Simulation summary

Crystal & Symmetry & Theory & Result \\
\hline
HfRaS$_{3}$ & #221 & r²SCAN+rVV10 & unit cell volume (Z = 1) 125.2 Å³ \\
In$_{2}$SiF$_{6}$ & #225 & DFT (PBEsol) & unit-cell volume 592.0 Å³; number of atoms in the cell 36 \\
Ba$_{2}$AsH & #129 & DFT (PBEsol) & volume of the unit cell (8 atoms) 219.8 Å³ \\
GaFeCu$_{2}$O$_{4}$ & #10 & r2SCAN meta-GGA & volume of the conventional unit cell (Z = 1) 88.96 Å³ \\
ordered Rb$_{0.5}$Na$_{0.5}$ZnP & #164 & r2SCAN meta-GGA & volume of the conventional unit cell 136.7 Å³; number of atoms in the cell 6 \\
trisodium bismuthide & #225 & PBEsol+SOC & unit cell volume 443.2 Å³; number of atoms in the cell 16 \\
Zr2CuZn & P4/mmm & TPSS & cell volume (4 atoms) 70.15 Å³; volume per atom 17.54 Å³ \\
Sn$_{4}$C$_{3}$Ge & #38 & PBE+D3(BJ) & conventional cell volume (Z = 2) 310.2 Å³; volume per atom 19.38 Å³ \\
Hf$_{2}$GeO$_{6}$ & #164 & DFT (PBEsol) & cell volume V (Z = 1) 90.80 Å³; volume per atom 10.09 Å³ \\
InNi$_{2}$Nd$_{2}$ & #65 & r2SCAN meta-GGA & unit cell volume (Z = 2) 220.3 Å³ \\
CaNi3B & P4mm & r2SCAN meta-GGA & unit-cell volume 62.14 Å³; number of formula units Z 1 \\
vacancy-ordered double perovskite caesium hexachloroplumbate(IV) & - & DFT (PBE) & cell volume V (Z = 4) 1274 Å³ \\
gadolinium chromate(V) & #98 & r²SCAN+U & unit cell volume (Z = 4) 326.4 Å³ \\
Pb2NbZrO6 & P4/mmm & r2SCAN meta-GGA & conventional cell volume (10 atoms) 139.0 Å³; volume per atom 13.90 Å³ \\
CsRb2SbF6 & R3 & PBEsol+D3 & cell volume V (hexagonal axes, 30 atoms) 635.4 Å³ \\
TiNb$_{2}$Mg & #123 & HISS+SOC & volume of the unit cell 73.59 Å³; number of atoms in the cell 4 \\